Computed values

* Th₅Be₄Ga₂Si₅ in P3̄m1, trigonal: r2SCAN volume of the unit cell (Z = 2) 628.5 Å³, volume per atom 19.64 Å³